Computed values

When Sr2RhF8 (No. 12) is calculated with r2SCAN shifted to the HSE06 gap, the calculated E_onset − Eg is 0.03 eV, the direct optical absorption onset E_onset at 10 μm⁻¹ is 4.78 eV, the optical absorption coefficient for vertical transitions at a wavelength of 589 nm is 0.00 per μm and the photovoltaic efficiency limit of a 0.5 μm film from direct optical transitions is 3.7 %.
When Pd6Te (R-3m) is calculated with PET-OMat-S (machine-learned potential), the elastic stiffness c11 is 217.9 GPa, the elastic stiffness c12 is 127.4 GPa, the elastic stiffness c13 is 93.59 GPa, the elastic stiffness c33 is 251.9 GPa and the elastic stiffness c44 is 17.96 GPa.
We ran r²SCAN on SrRh6Sb4 (No. 187) and found that its average partial charge on strontium by Bader partitioning is 1.37 e, its average partial charge on rhodium by Bader partitioning is -0.45 e and its average partial charge on antimony by Bader partitioning is 0.33 e.
When PuMn2 (R-3m) is calculated with r²SCAN, the Pu 6d projected DOS at the Fermi level (states/eV per Pu atom) is 0.41, the Pu 5f projected DOS at the Fermi level (states/eV per Pu atom) is 0.40 and the Mn 3d projected DOS at the Fermi level (states/eV per Mn atom) is 0.33.
We ran LDA+U on Eu2H3Cl (No. 164) (remark: doubtful: the gap is so narrow that the bands may be crossed or inverted) and found that its calculated band gap is 0.1 eV.
We ran r²SCAN on TaV6W5 (No. 71) and found that its electric field gradient Vzz at Ta is -2.42 ×10²¹ V/m², its EFG asymmetry parameter η at the Ta site is 0.89, its absolute value of eQV_zz/h at the tantalum nucleus is 185 MHz and its highest nuclear quadrupole resonance frequency of tantalum is 36.4 MHz.
When CeNF (P4/nmm) (at 300 K) is calculated with r²SCAN, the lattice contribution to the thermal conductivity along a within one grain of size 100 nm is 8.0 W/m·K, the intragranular κ_lat along the b axis (grain size 100 nm) is 8.0 W/m·K and the intragrain lattice thermal conductivity along c for a grain size of 100 nm is 3.7 W/m·K.
We ran r2SCAN+rVV10 on Mg6PdBi3 (No. 11) and found that its shortest Mg–Pd bond length is 2.62 Å and its shortest Mg–Bi bond length is 2.86 Å.
We ran r2SCAN+rVV10 on BaS3 (001) covered by NaBr (100), coincidence cell 2 and found that its interfacial work of separation is 0.174 J/m2, its minimum distance across the interface d_min is 3.05 Å and its interfacial dipole is -0.222 eV.
We ran r²SCAN on NaAgSiF6 (No. 62) and found that its cell volume per atom is 12 Å^3/atom.
When a (100)-oriented LaNiCuSi2 surface (No. 129) (4.1 Å thick) is calculated with LDA, the electronic DOS in a window of about ±0.2 eV centered on the Fermi energy is 0.448 states/eV per atom.
We ran r2SCAN+rVV10 on HfSe3 (No. 11) and found that its energy above the hull (EAH) is 0.0 meV per atom, its cohesive energy is 4.87 eV/atom, its ρ_calc is 7.30 g/cm3 and its spin-orbit-corrected formation energy per atom is -1.169 eV/atom.
When La2CrNpS6 (No. 14) is calculated with r²SCAN, the energy above the hull (EAH) is 49 meV per atom, the cohesive energy is 5.37 eV/atom, the ρ_calc is 5.38 g/cm3 and the spin-orbit-corrected formation energy per atom is -2.011 eV/atom.
When La3Bi6SbAs2 (C2/m) is calculated with PBEsol (remark: without LO-TO splitting), the top zone-centre optical mode is 137 cm^-1.
When Sc2Fe3Ga4 (No. 69) is calculated with r2SCAN with spin–orbit coupling, the orbital contribution to the Sc magnetic moment with spins oriented along the c axis is -0.005 Bohr magnetons.
We ran PBEsol on a (001)-oriented Fe2Pt2Ni5 surface (No. 12) (18.7 Å thick) and found that its surface energy γ is 1.9 J/m2.
We ran HSE06 on KCr3O8 (No. 12) and found that its electronic contribution to the dielectric constant is 3.62, its RI is 1.90, its birefringence is 0.243, its below-bandgap Fresnel reflectance is 0.097 and its electronic dipole polarizability is 19.8 Å³ per formula unit.
When PtAu (No. 166) is calculated with r²SCAN, the Pt 5d projected DOS at the Fermi level (states/eV per Pt atom) is 1.31 and the Au 5d projected DOS at the Fermi level (states/eV per Au atom) is 0.15.
When NbFe2Pt (No. 123) is calculated with r2SCAN with spin–orbit coupling, the Nb orbital magnetic moment (spin quantization axis along a) is -0.017 Bohr magnetons.
When Sc3MgAu2 (No. 26) is calculated with r²SCAN, the DOS at EF is 0.63 per eV per atom.
When CsAlGeSe3 (No. 63) is calculated with r2SCAN+rVV10, the energy above the hull (EAH) is 96 meV per atom, the cohesive energy is 3.70 eV/atom and the ρ_calc is 4.47 g/cm3.
When C14H14ClNO5 (No. 4) is calculated with r2SCAN+rVV10, the electric field gradient Vzz at N is -3.21 ×10²¹ V/m², the EFG asymmetry parameter η at the N site is 0.09, the absolute value of eQV_zz/h at the nitrogen nucleus is 1.58 MHz, the highest nuclear quadrupole resonance frequency of nitrogen is 1.23 MHz, the electric field gradient Vzz at Cl is 35.0 ×10²¹ V/m² and the EFG asymmetry parameter η at the Cl site is 0.08.
We ran r2SCAN with spin–orbit coupling on conduction electrons in CdZnTeSe (No. 9) and found that its 900 K Seebeck coefficient when doped to 1e+18 carriers per cubic centimeter is -357 μV/K, its 900 K Seebeck coefficient when doped to 1e+19 carriers per cubic centimeter is -175 μV/K and its 900 K Seebeck coefficient when doped to 1e+20 carriers per cubic centimeter is -61 μV/K.
When Ga2AlP2As (No. 44) is calculated with r²SCAN (remark: without LO-TO splitting), the top zone-centre optical mode is 432 cm^-1.